Formula	Symmetry	Method	Result
FrNbS₄Tl₂	#121	DFT (PBEsol)	volume of the unit cell (Z = 2) 493.5 Å³
Al₄As₇In₃	#160	r2SCAN+rVV10+SOC	cell volume (hexagonal axes, 42 atoms) 1046 Å³